First-principles data

V₂Fe₄BeSi [R3̄m] / r2SCAN / volume of the conventional unit cell (hexagonal axes, Z = 3) 249.8 Å³
La₂NiRh₄Sn₃ [P4̄m2] / r2SCAN / unit-cell volume (10 atoms) 207.4 Å³
La₂B₄O₈BrCl [P1] / MACE-MPA-0 (machine-learned potential) / unit cell volume 228.6 Å³ / number of formula units Z 1 / volume per atom 14.29 Å³
Na2LaLuO4 [I-4m2] / RPBE / unit-cell volume 243.1 Å³ / number of atoms in the cell 16 / volume per atom 15.19 Å³
HfZrMoN3 [Imm2] / PBE / unit cell volume 143.4 Å³ / number of atoms in the cell 12
Ag₂SO₄ (silver sulfate) [Fddd] / LDA / conventional cell volume (Z = 8) 716.8 Å³ / volume per atom 12.80 Å³
zinc-blende cadmium sulfide [F4̄3m] / AM05 / conventional cell volume 199.5 Å³ / number of atoms in the cell 8
Al3Te4 [C2/m] / r2SCAN / unit cell volume (14 atoms) 373.2 Å³ / volume per atom 26.66 Å³
Ru (ruthenium) [Fm3̄m] / LDA / conventional cell volume (4 atoms) 52.75 Å³ / volume per atom 13.19 Å³
CsAgI₂ [C2/c] / r2SCAN / cell volume V 714.1 Å³ / number of formula units Z 4
Lu2SiO5 [C2/c] / r2SCAN / volume of the unit cell (32 atoms) 355.2 Å³
LiTaNb2Se6 [P6322] / r2SCAN+rVV10 / cell volume 418.0 Å³ / number of atoms in the cell 20 / volume per atom 20.90 Å³
Fe3In [Pm-3m] / rSCAN / unit cell volume 55.11 Å³ / number of formula units Z 1 / volume per atom 13.78 Å³
Hg₆Se₄TeS [C222] / LDA / cell volume V 664.2 Å³ / number of atoms in the cell 24 / volume per atom 27.68 Å³
zinc-blende cadmium telluride / LDA / unit cell volume (Z = 4) 264.9 Å³ / volume per atom 33.11 Å³
zinc-blende aluminum nitride / LDA / volume of the conventional unit cell 82.22 Å³ / number of formula units Z 4